DFT results

| formula | symmetry | method | volume [A^3/atom] |
|---|---|---|---|
| UHf2C3 | No. 71 | r2SCAN | 13.5 |